First-principles data

We ran DFT-HSE06 on the (1 1 -2) face of monoclinic C10H8Br4CdN2 (P21/c) (outermost layer HBr (out of HBr2), subsurface N, from the bulk band edges) and found that its surface electron affinity χ is 2.7 eV.
When the (0001) face of trigonal LaInTeO6 (P312) (outermost layer half a layer of La, subsurface 3 O, from the bulk band edges) is calculated with DFT-HSE06, the surface electron affinity χ is 1.4 eV.